Tb2O2Se in I4/mmm by r²SCAN (remark: another spin order may be lower) → magnetic moment 12.0 μB/formula unit
S2 Se2 Sn1 V1 in P-3m1 by LDA (remark: another spin order may be lower) → total spin moment 0.88 μB per formula unit
C2 Ge2 Mn3 Ta1 in P3m1 by AM05 (remark: another spin order may be lower) → magnetic moment 5.65 μB/formula unit
Nb7Mo5 in Cmmm by r²SCAN → magnetic moment 0.00 μB/formula unit